r2SCAN+rVV10 run on AuRuF₇ [Pnma, No. 62] finished: cell volume (Z = 4) = 536.0 Å³, volume per atom = 14.89 Å³
r2SCAN meta-GGA run on Pt₇Sb [Fm3̄m, No. 225] finished: cell volume (Z = 4) = 509.1 Å³
DFT (PBE) run on rhombohedral perovskite CsGeBr₃ finished: cell volume (hexagonal axes) = 573.4 Å³, number of formula units Z = 3
r2SCAN meta-GGA run on BaSc₂IrGe [P4/nmm, No. 129] finished: cell volume = 274.2 Å³, number of formula units Z = 2
PET-OMAD-S (machine-learned potential) run on CsNaH₄N₂ [Pm, No. 6] finished: cell volume = 125.1 Å³, number of formula units Z = 1, volume per atom = 15.64 Å³
DFT (PBEsol) run on LaAu₅ [P6/mmm, No. 191] finished: cell volume = 122.8 Å³, number of atoms in the cell = 6
HSE06 hybrid DFT run on W₂FePt₉ [P4/mmm, No. 123] finished: cell volume = 180.7 Å³, number of formula units Z = 1
DFT (PBE) run on Li₂TaNbO₆ [R3, No. 146] finished: cell volume (hexagonal axes) = 346.2 Å³, number of formula units Z = 3
HSE06 hybrid DFT run on LiFePb2O6 [R3] (remark: doubtful) finished: cell volume (hexagonal axes, Z = 3) = 359.0 Å³
r2SCAN meta-GGA run on CaYOs₄ [F4̄3m, No. 216] finished: cell volume = 429.4 Å³, number of atoms in the cell = 24
DFT-LDA run on α-Li₂O finished: cell volume (12 atoms) = 91.23 Å³
DFT (PBEsol) run on Cd₃Hg₂STe₄ [Cm, No. 8] finished: cell volume = 646.6 Å³, number of formula units Z = 2
DFT (PBE) run on Ti4Nb3Ga [Im-3m] finished: cell volume = 272.3 Å³, number of atoms in the cell = 16
r2SCAN meta-GGA run on Pt₃ZnPbSb [Amm2, No. 38] finished: cell volume = 474.2 Å³, number of formula units Z = 4, volume per atom = 19.76 Å³
r2SCAN meta-GGA run on Ni₁₅SnSb₄ [P4/mmm, No. 123] finished: cell volume = 251.4 Å³, number of formula units Z = 1
PBE+D4 run on K₃SbTe₄ [I4̄3m, No. 217] finished: cell volume (16 atoms) = 599.7 Å³, volume per atom = 37.48 Å³
r2SCAN meta-GGA run on VMn2Pd9 [P4/mmm] finished: cell volume = 176.9 Å³, number of formula units Z = 1, volume per atom = 14.74 Å³
MACE-MPA-0 (machine-learned potential) run on V₄CrTe₄ [I4/m, No. 87] finished: cell volume = 371.5 Å³, number of formula units Z = 2, volume per atom = 20.64 Å³
r2SCAN+rVV10 run on CsCd₄As₃ [R3̄m, No. 166] finished: cell volume (hexagonal axes) = 665.0 Å³, number of formula units Z = 3, volume per atom = 27.71 Å³
rev-vdW-DF2 run on ZrSeTe [P2₁/m, No. 11] finished: cell volume (Z = 2) = 168.7 Å³
DFT (PBEsol) run on enargite-type Cu₃PS₄ finished: cell volume (Z = 2) = 270.3 Å³, volume per atom = 16.90 Å³
r2SCAN meta-GGA run on NaLi3S2 [P21/m] finished: cell volume = 189.0 Å³, number of atoms in the cell = 12
r2SCAN+U run on Cs₃Zn₂CoF₉ [R3̄m, No. 166] finished: cell volume (hexagonal axes, 45 atoms) = 743.9 Å³, volume per atom = 16.53 Å³
TM run on Pt₂CuZn [I4/mmm, No. 139] finished: cell volume = 108.8 Å³, number of atoms in the cell = 8
r2SCAN meta-GGA run on InSe [Cc, No. 9] finished: cell volume = 1990 Å³, number of atoms in the cell = 64
DFT (PBEsol) run on L12 TaRh₃ finished: cell volume = 56.90 Å³, number of formula units Z = 1
HSE03+SOC run on NbAgSi2 [P4/nmm] finished: cell volume = 123.9 Å³, number of formula units Z = 2
r2SCAN meta-GGA run on Ca₂HfZrSb₄ [P2/m, No. 10] finished: cell volume = 225.1 Å³, number of atoms in the cell = 8, volume per atom = 28.14 Å³
MACE-MPA-0 (machine-learned potential) run on Cs2Zn2B2AsP3O16 [P1] finished: cell volume = 407.5 Å³, number of atoms in the cell = 26
r2SCAN meta-GGA run on Sr₂PuHfO₆ [C2/m, No. 12] finished: cell volume = 294.6 Å³, number of atoms in the cell = 20
SOGGA run on B2 PtAl [Pm-3m] finished: cell volume (2 atoms) = 28.44 Å³, volume per atom = 14.22 Å³
DFT (PBEsol) run on MnRh3Ga2 [P-3m1] finished: cell volume = 80.26 Å³, number of atoms in the cell = 6